Computed values

K2VBr4F2 [I4/mmm] / r²SCAN+U+rVV10 / conventional cell volume 464.6 Å³ / number of atoms in the cell 18